Simulation summary

KLi3GeO4 (P-1), (111) face, outermost layer 2 Li, subsurface Li
functional: r²SCAN
outer atoms move out from slab middle (Li): -0.53 Å